Computed values

Within DFT-r2SCAN, barium actinium niobium oxide (Ba2AcNb7O17) (space group P2/m, #10) is found to have a heat of formation of -3.00 eV per atom.

Within r²SCAN+rVV10, AgI3 (space group Immm) is found to have a heat of formation of -0.11 eV per atom.

Within DFT-r2SCAN, Fe2MoAl intermetallic (space group Fm-3m, #225) is found to have a heat of formation of -0.11 eV per atom.

uranium nickel antimonide (UNiSb2) (space group P4/nmm, #129) was studied in r²SCAN+rVV10, where its heat of formation equals -0.52 eV per atom.